compound	symmetry	system	theory	result
MgBe2As2	P-3m1	-	r²SCAN	lowest ω_opt(Γ) (< 0 if imaginary) 104.5 cm⁻¹; Tr(κ_L)/3 at 300 K 12.22 W m-1 K-1; lattice thermal conductivity κ_⊥ (normal to c) at 300 K 13.96 W m-1 K-1; lattice thermal conductivity parallel to c (300 K) 8.737 W m-1 K-1; Tr(κ_L)/3 at 300 K with zero isotopic mass variance 12.36 W m-1 K-1
Y3AlVS7	P63	-	r²SCAN	net magnetic moment μ 0.00 Bohr magnetons per atom
Na2FeSnS4	I-4	-	r²SCAN+rVV10 shifted to the HSE06 gap	theoretical absorption onset relative to the band gap 0.13 eV; threshold energy for direct absorption of 10 per micrometer 2.58 eV; absorption coefficient at 589 nm from direct transitions 0.00 per μm; theoretical maximum power conversion efficiency of a 0.5 μm thick solar cell from direct absorption 10.7 %
Mg2HgCdS4	I-42m	-	r²SCAN	E_form -1.07 eV per atom
RuMo2Se4	P-1	-	r²SCAN	effective mass of holes at an angle of 7° to [10−1] 0.57 m_e; effective mass of holes at an angle of 8° to [1−11] 1.1 m_e; effective mass of holes at an angle of 13° to [111] 3.4 m_e
BaPbNiF6	P3	-	r²SCAN+U	net magnetic moment μ 0.22 Bohr magnetons per atom
La3HfBi5	P63/mcm	-	r²SCAN+rVV10	colour parameter L* 77; CIELAB a* (+ red, − green) -1; b* (CIELAB color) 1; chroma (C*_ab) 1
Y2ZrInO	P4/mmm	-	r²SCAN	R at λ = 450 nm 55 %; R at λ = 550 nm 53 %; R at λ = 633 nm 57 %; R at λ = 650 nm 57 %
CaMgNi10	Pmmm	-	r²SCAN	net magnetization 0.39 T; DOS spin polarization at E_F -66 %
Sc3PdGa3Ge2	P-62m	-	r²SCAN	resistivity–mean free path product along the worst axis 26.8 ×10⁻¹⁶ Ω m²
ThSe2Br2	C2/m	-	r²SCAN+rVV10	in-plane conduction-band effective mass 0.63 m_e; electron DOS mass m_de 1.9 m_e; effective conduction band density of states (300 K) 6.6e+19 per cm³; energy distance from the lowest conduction band to the next 0.54 eV; hole effective mass m_h* 2.1 m_e; hole effective mass parallel to the layers 3.6 m_e
Ta4Nb2C3	P3m1	-	r²SCAN+SOC	volume per atom 13.9 Å^3/atom
BaZn2Al5	Immm	-	r²SCAN	net magnetic moment μ 0.00 Bohr magnetons per atom
C11H11Fe2NO7S2	P-1	-	r²SCAN+rVV10	principal EFG component V_zz at the N site -11.9 ×10²¹ V/m²; EFG asymmetry (N) 0.02; absolute value of eQV_zz/h at the nitrogen nucleus 5.87 MHz; max. NQR freq. (N) 4.43 MHz
TiZr2Si2	P4/mbm	-	r²SCAN	bulk resistivity at room temperature 48.0 μΩ·cm
ramsdellite TiO2	Pnma	Zn substituting for Ti, 1 in 8	HSE06	a 9.552 angstrom; b-axis length 2.972 angstrom; c-axis lattice parameter 4.916 angstrom; mean dopant–neighbour distance over the 6 closest atoms 2.042 angstrom; relative change in mean atomic volume 2.404 %